With PBEsol+D3(BJ), we obtain for MgB2C2 (0 0 1) [Pnnm, No. 58] (thickness t = 9.7 Å) a calculated minimum direct band gap of 1.371 eV.

With r²SCAN, we obtain for Ga5Co2Y [Immm, No. 71] a bulk modulus K of 106 GPa.